DFT results

BaCuBiS3 (P21/m), +0.75% uniaxial strain along [010] | r2SCAN | longest center-to-vertex distance in the S coordination polyhedron: 3.207 angstrom | average strain perpendicular to the loading direction: -0.219 %